Calculated properties

With r²SCAN, we obtain for YSc₃Pd₄ (P4/mmm, tetragonal) a reflectivity for light of wavelength 450 nm of 26 %, a reflectivity for light of wavelength 550 nm of 43 %, a reflectivity for light of wavelength 633 nm of 60 % and a reflectivity for light of wavelength 650 nm of 62 %.
With r²SCAN, we obtain for TaP4 (C2/c) a reflectivity for light of wavelength 450 nm of 40 %, a reflectivity for light of wavelength 550 nm of 44 %, a reflectivity for light of wavelength 633 nm of 43 % and a reflectivity for light of wavelength 650 nm of 43 %.
With r²SCAN, we obtain for Pd₆Ga₂As (P6̄2m, hexagonal) a reflectivity for light of wavelength 450 nm of 52 %, a reflectivity for light of wavelength 550 nm of 60 %, a reflectivity for light of wavelength 633 nm of 57 % and a reflectivity for light of wavelength 650 nm of 55 %.
With r²SCAN, we obtain for Ca2MgGa6 (P-3m1) a reflectivity for light of wavelength 450 nm of 65 %, a reflectivity for light of wavelength 550 nm of 64 %, a reflectivity for light of wavelength 633 nm of 63 % and a reflectivity for light of wavelength 650 nm of 65 %.
With r²SCAN, we obtain for CaAg2Ga6 (Immm) a reflectivity for light of wavelength 450 nm of 60 %, a reflectivity for light of wavelength 550 nm of 62 %, a reflectivity for light of wavelength 633 nm of 62 % and a reflectivity for light of wavelength 650 nm of 62 %.
With r²SCAN, we obtain for Mg₂TiPd₃ (Cmmm, orthorhombic) a reflectivity for light of wavelength 450 nm of 46 %, a reflectivity for light of wavelength 550 nm of 56 %, a reflectivity for light of wavelength 633 nm of 55 % and a reflectivity for light of wavelength 650 nm of 55 %.
Calculations on CaIrGa₃Al (Pmma, orthorhombic) with r²SCAN yield a reflectivity for light of wavelength 450 nm of 59 %, a reflectivity for light of wavelength 550 nm of 58 %, a reflectivity for light of wavelength 633 nm of 55 % and a reflectivity for light of wavelength 650 nm of 53 %.
With r²SCAN, we obtain for Nb₄AuSnB₂ (P6̄m2, hexagonal) a reflectivity for light of wavelength 450 nm of 49 %, a reflectivity for light of wavelength 550 nm of 47 %, a reflectivity for light of wavelength 633 nm of 47 % and a reflectivity for light of wavelength 650 nm of 47 %.
Calculations on W3O8 (Cmmm) with r2SCAN+U yield a reflectivity for light of wavelength 450 nm of 16 %, a reflectivity for light of wavelength 550 nm of 9 %, a reflectivity for light of wavelength 633 nm of 13 % and a reflectivity for light of wavelength 650 nm of 18 %.
Calculations on Y2Cu4GaAl3 (P-4m2) with r²SCAN yield a reflectivity for light of wavelength 450 nm of 43 %, a reflectivity for light of wavelength 550 nm of 38 %, a reflectivity for light of wavelength 633 nm of 68 % and a reflectivity for light of wavelength 650 nm of 70 %.
With r²SCAN, we obtain for RuIrGe₂ (Pmc2₁, orthorhombic) a reflectivity for light of wavelength 450 nm of 48 %, a reflectivity for light of wavelength 550 nm of 45 %, a reflectivity for light of wavelength 633 nm of 45 % and a reflectivity for light of wavelength 650 nm of 45 %.
With r²SCAN, we obtain for Sc₆Ru₅ (Immm, orthorhombic) a reflectivity for light of wavelength 450 nm of 44 %, a reflectivity for light of wavelength 550 nm of 44 %, a reflectivity for light of wavelength 633 nm of 44 % and a reflectivity for light of wavelength 650 nm of 46 %.
With r2SCAN+rVV10, we obtain for Ca2SnBi6 (C2/m) a reflectivity for light of wavelength 450 nm of 64 %, a reflectivity for light of wavelength 550 nm of 64 %, a reflectivity for light of wavelength 633 nm of 65 % and a reflectivity for light of wavelength 650 nm of 66 %.
Calculations on Y2Ga9Sn (P4/mmm) with r²SCAN yield a reflectivity for light of wavelength 450 nm of 79 %, a reflectivity for light of wavelength 550 nm of 81 %, a reflectivity for light of wavelength 633 nm of 81 % and a reflectivity for light of wavelength 650 nm of 81 %.
Calculations on Y₆C₂AsS₃ (C2/m, monoclinic) with r²SCAN yield a reflectivity for light of wavelength 450 nm of 27 %, a reflectivity for light of wavelength 550 nm of 28 %, a reflectivity for light of wavelength 633 nm of 29 % and a reflectivity for light of wavelength 650 nm of 29 %.
Calculations on Ta4Sn (C2/m) with r²SCAN yield a reflectivity for light of wavelength 450 nm of 51 %, a reflectivity for light of wavelength 550 nm of 54 %, a reflectivity for light of wavelength 633 nm of 56 % and a reflectivity for light of wavelength 650 nm of 55 %.
Calculations on NiAl14 (P42/mnm) with r²SCAN yield a reflectivity for light of wavelength 450 nm of 86 %, a reflectivity for light of wavelength 550 nm of 87 %, a reflectivity for light of wavelength 633 nm of 88 % and a reflectivity for light of wavelength 650 nm of 88 %.
With r²SCAN, we obtain for La₃Pd₃Zn (Cmcm, orthorhombic) a reflectivity for light of wavelength 450 nm of 40 %, a reflectivity for light of wavelength 550 nm of 54 %, a reflectivity for light of wavelength 633 nm of 60 % and a reflectivity for light of wavelength 650 nm of 61 %.
With r²SCAN, we obtain for ScTa₂Ru₂ (Cmcm, orthorhombic) a reflectivity for light of wavelength 450 nm of 58 %, a reflectivity for light of wavelength 550 nm of 56 %, a reflectivity for light of wavelength 633 nm of 55 % and a reflectivity for light of wavelength 650 nm of 55 %.
Calculations on Ti₂Ni₉Pd (P4/mmm, tetragonal) with r²SCAN yield a reflectivity for light of wavelength 450 nm of 67 %, a reflectivity for light of wavelength 550 nm of 63 %, a reflectivity for light of wavelength 633 nm of 63 % and a reflectivity for light of wavelength 650 nm of 63 %.
Calculations on Pt₃ZnB (C2/m, monoclinic) with r²SCAN yield a reflectivity for light of wavelength 450 nm of 50 %, a reflectivity for light of wavelength 550 nm of 55 %, a reflectivity for light of wavelength 633 nm of 60 % and a reflectivity for light of wavelength 650 nm of 61 %.
With r²SCAN, we obtain for TaIrGa (P-62m) a reflectivity for light of wavelength 450 nm of 55 %, a reflectivity for light of wavelength 550 nm of 54 %, a reflectivity for light of wavelength 633 nm of 51 % and a reflectivity for light of wavelength 650 nm of 50 %.
Calculations on La₂Pd₃Ge₂ (C2/m, monoclinic) with r²SCAN yield a reflectivity for light of wavelength 450 nm of 49 %, a reflectivity for light of wavelength 550 nm of 47 %, a reflectivity for light of wavelength 633 nm of 51 % and a reflectivity for light of wavelength 650 nm of 52 %.
With r²SCAN, we obtain for V₄Au₂CN (P3̄m1, trigonal) a reflectivity for light of wavelength 450 nm of 54 %, a reflectivity for light of wavelength 550 nm of 63 %, a reflectivity for light of wavelength 633 nm of 62 % and a reflectivity for light of wavelength 650 nm of 60 %.